Simulation summary

Crystal	Symmetry	Method	Result
K₁₀N₃I	No. 187	PBEsol	unit cell volume (14 atoms) 507.5 Å³
Cd₃MgO₄	No. 65	LDA	volume of the unit cell 189.3 Å³; number of atoms in the cell 16
Nb₂MoTaTi₂C₆	No. 5	PBEsol	conventional cell volume 251.5 Å³; number of atoms in the cell 24; volume per atom 10.48 Å³
Mo₂W₂S₅Se₃	No. 156	CHGNet 0.3.0+D3(BJ) (machine-learned potential)	cell volume (12 atoms) 220.7 Å³
BiSbS2O2	Cmcm	MACE-MPA-0 (machine-learned potential)	cell volume V 438.4 Å³; number of atoms in the cell 24
WCoCl₅	No. 12	r²SCAN+U	cell volume (Z = 4) 683.5 Å³; volume per atom 24.41 Å³
Zn₃SeTe₂	No. 44	PBEsol	unit-cell volume 311.6 Å³; number of atoms in the cell 12
AuCaAs	No. 186	PBEsol	volume of the conventional unit cell 130.1 Å³; number of atoms in the cell 6